DFT results

With r2SCAN, we obtain for Sc3Se2 (space group Pnma, No. 62) a g(EF) of 0.39 per eV per atom.